| crystal | space group | case | functional | remark | result |
|---|---|---|---|---|---|
| PtHf2Se4Te2 | Cm, #8 | - | r2SCAN+D3(BJ) | - | lattice constant a 19.15 angstrom; lattice parameter b 3.820 angstrom; lattice parameter c 6.338 angstrom; D_calc 8.047 g/cm³; mean NN distance 2.624 angstrom; β (conventional cell) 91.30 ° |
| Na3LiPu2S6 | C2/m | - | DFT (r2SCAN) | - | m*h,b 0.60 mₑ; effective hole mass along a direction tilted 18° from the normal to the b–c plane 5.4 mₑ; hole effective mass at 18° from the c axis 6.4 mₑ |
| ordered Hg0.2Cd0.8Se | R3m, #160 | - | r2SCAN+rVV10 | - | formation enthalpy -0.6 eV atom⁻¹ |
| SnGa4Pd3Sr2 | P-4m2, #115 | - | DFT (r2SCAN) | - | density of states at the Fermi level with spin-orbit coupling 0.49 per eV per atom |
| RhIr(CN)4 | I4/m | - | r2SCAN+rVV10 | - | modulus of elasticity in shear 45 GPa; E-modulus 79 GPa |
| Y5FeAg2 | Pbam | - | DFT (r2SCAN) | - | net magnetic moment μ 0.0 μB/atom |
| Ba0.233Sr0.767S3 | P-421m | random alloy | hybrid DFT (HSE06) | - | calculated Eg^SOC 2.54 eV; calculated bowing constant of the band gap 0.01 eV |
| ZnNiMnO9P2 | Pnma, #62 | - | hybrid DFT (HSE06) | - | magnitude of the largest Mn magnetic moment within atomic spheres 2.36 Bohr magnetons; magnitude of the largest Ni magnetic moment within atomic spheres 1.69 Bohr magnetons |
| Ca3Te2 | R-3m, #166 | - | r2SCAN+rVV10 | - | hyperbolic bandwidth 0.84 eV; average interband ε₂ between 800 and 2500 nm 3.5 |
| PtNiCo | Imm2, #44 | - | DFT (r2SCAN) | - | magnitude of the Co spin magnetic moment with spin-orbit coupling 2.11 Bohr magnetons; magnitude of the Ni spin magnetic moment with spin-orbit coupling 0.80 Bohr magnetons; magnitude of the Pt spin magnetic moment with spin-orbit coupling 0.37 Bohr magnetons; net μ_spin (SOC) 3.06 μB per formula unit |
| InCu2Hf2 | P42/mnm, #136 | - | r2SCAN+rVV10 | - | elongation of the equilibrium crystal shape 1.01; flatness of the equilibrium crystal shape 1; largest {hkl} Wulff area fraction 32 %; mean specific surface energy of the Wulff polyhedron 2.138 J m-2; E_f of a 5 nm nanoparticle -0.013 eV atom⁻¹; ECS sphericity 0.97 |
| MoW2 | - | (101) thin film, ~12 Å thick ({310} of the parent cubic lattice), outermost W replaced by Cr | DFT (r2SCAN) | doubtful | net magnetic moment μ 0.4 μB/atom |
| TiWNi2Al4 | Pmm2 | - | DFT (r2SCAN) | - | formation enthalpy -0.3 eV atom⁻¹ |
| Zr2HfS6 | P-31m, #162 | - | HSE06+D3(BJ) | - | calculated Eg (direct) 2.428 eV |
| PuCuAcO6 | C2, #5 | - | r2SCAN+U | - | net magnetic moment μ 0.0 μB/atom |
| HgCuAgSiS4 | I-4, #82 | temperature: 300, mass of: Hg, mass: 112.4 | Boltzmann equation in r2SCAN+rVV10, with Hg's mass set to 112.4 | - | wave-like tunneling fraction of the lattice thermal conductivity at 300 K from the Boltzmann transport equation in r2SCAN with the mass of one element altered 19.16 %; four-phonon contribution to the total scattering rate of heat-carrying phonons at 300 K with one element's mass modified (BTE, r2SCAN) 29.3 %; phonon mean free path at 50% cumulative lattice thermal conductivity at 300 K (BTE, r2SCAN, one element's mass changed) 12.8 nm; κL along a at 300 K (BTE, r2SCAN, one element's mass modified) 0.93 W/(m·K); κl,b (300 K, BTE, r2SCAN, mass substitution on one element) 0.93 W/(m·K); phonon thermal conductivity in the c direction at 300 K from the BTE with r2SCAN force constants and one element assigned a different mass 0.53 W/(m·K) |
| Zr5CuPb3 | P63/mcm | - | DFT (r2SCAN) | - | formation enthalpy -0.4 eV atom⁻¹ |
| a-Se-Ga-As-Ge (12 at.% Ga, 10 at.% As and 6 at.% Ge, balance Se) | - | - | r2SCAN+rVV10 | a learned potential made the glass | material density 4.422 g/cm³; E-modulus 18.441 GPa; mean number of nearest neighbours 2.570; average bond distance 2.402 angstrom; formation energy per atom -0.192 eV atom⁻¹ |
| AgYBaSe3 | P21/m, #11 | - | r2SCAN+rVV10 | - | per-atom electron population of the occupied Ag(4d) states 9.8; band center ε_4d − E_VBM of occupied Ag states -3.93 eV; per-atom electron population of the occupied Ba(5p) states 6.0; band center ε_5p − E_VBM of occupied Ba states -12.93 eV; per-atom electron population of the occupied Y(4d) states 1.8; per-atom electron population of the occupied Se(4p) states 5.0 |
| MgBaTe2 | Cmcm, #63 | - | DFT (PBEsol) | - | lowest q = 0 optical phonon frequency ν_opt (minus sign if imaginary) -39.17 cm-1; one-third of the trace of the high-frequency dielectric tensor 6.600; zero-frequency electronic refractive index (directional average) 2.569 |
| Ga2Mg9Ba | I41/amd, #141 | - | DFT (r2SCAN) | - | formation enthalpy -0.2 eV atom⁻¹ |
| InMgAsSe | P3m1, #156 | - | hybrid DFT (HSE06) | - | calculated min. direct gap 1.33 eV; D_calc 4.39 g/cm³; ΔE vs. competing phases 60 meV atom⁻¹ |
| UVI6 | C2/m | - | r2SCAN+U+rVV10 | - | energy above the convex hull 3 meV atom⁻¹; D_calc 5.39 g/cm³; ΔEf with SOC -0.932 eV atom⁻¹ |
| InZnAsTe | R3m, #160 | hole-type charge carriers | r2SCAN + spin-orbit coupling | The undoped crystal's own electrons and holes change the coefficient by 10 μV/K or more up to 10¹⁸ per cm³ at 600 K and up to 10¹⁹ at 900 K, and the second set's often at heavier doping and lower temperature too. Those values hang on the gap, and on giving electrons and holes the same relaxation time. r2SCAN usually makes a gap too narrow. HSE06 gives these bands a gap of 0.81 eV | thermoelectric power (TEP) at 300 K with doping of 1e+18 per cubic centimetre 456 uV/K; thermoelectric power (TEP) at 300 K with doping of 1e+19 per cubic centimetre 262 uV/K; thermoelectric power (TEP) at 300 K with doping of 1e+20 per cubic centimetre 101 uV/K; thermoelectric power (TEP) at 300 K with doping of 1e+21 per cubic centimetre 33 uV/K |
| ZnPt6Ni5 | Immm, #71 | - | DFT (r2SCAN) | - | density of states at the Fermi level 0.80 per eV per atom |
| BaSbO2Cl | Cmcm | (130) surface, ending in Cl over SbO2 | DFT (r2SCAN) | - | energy of occupied surface states above the valence band maximum 0.16 eV; mean tensile surface stress (τ11 + τ22)/2 0.4 N/m |
| LaSeF | P63/mmc, #194 | - | r2SCAN+rVV10 | - | electron effective mass m* 0.99 mₑ |
| ZrW2/GaN(0001) Schottky contact | - | - | DFT (r2SCAN) | - | interfacial energy per unit area (γ_int) -1.83 J m-2 |
| CsB9H14 | P-1, #2 | hole-type charge carriers | HSE06 + spin-orbit coupling | The holes are so heavy that they may hop rather than move in bands, which the calculation assumes | thermoelectric power (TEP) at 300 K with doping of 1e+18 per cubic centimetre 741 uV/K; thermoelectric power (TEP) at 300 K with doping of 1e+19 per cubic centimetre 543 uV/K; thermoelectric power (TEP) at 300 K with doping of 1e+20 per cubic centimetre 344 uV/K; thermoelectric power (TEP) at 300 K with doping of 1e+21 per cubic centimetre 146 uV/K |
| KMnO2 | P2/c | - | hybrid DFT (HSE06) | - | maximum spin magnetic moment on a single atom 3.448 Bohr magnetons |
| BaYAgTe2Se | Cmcm | - | r2SCAN+rVV10 | - | electron effective mass for density of states calculations 0.57 mₑ; effective density of states in the conduction band at 300 K 1.1e+19 cm⁻³; energy of the next conduction band above the lowest one 0.33 eV; effective mass of a hole (m*h) 0.50 mₑ; hole density-of-states effective mass 0.56 mₑ; effective density of states in the valence band at 300 K 1e+19 cm⁻³ |
| NbLi2I6 | R-3, #148 | - | r2SCAN+rVV10 | - | mn* parallel to the (001) plane 1.6 mₑ; conduction-band effective mass along c 1.3 mₑ |